crystal	space group	functional	result
indium niobate	Cmcm, #63	r²SCAN	electron density-of-states effective mass 1.1 m0; effective density of states at the conduction band edge at 300 K 2.9e+19 per cm³; gap to the next-higher conduction band 1.13 eV; hole effective mass 1.4 m0; effective hole mass for density of states calculations 1.6 m0; effective DOS Nv (T = 300 K) 5.1e+19 per cm³
AgScUSe4	Imma, #74	r2SCAN+rVV10	electron density-of-states effective mass 7.0 m0; effective density of states at the conduction band edge at 300 K 4.7e+20 per cm³; energy offset of the next same-spin conduction band 0.00 eV; hole effective mass 1.8 m0; effective hole mass for density of states calculations 2.2 m0; effective DOS Nv (T = 300 K) 8e+19 per cm³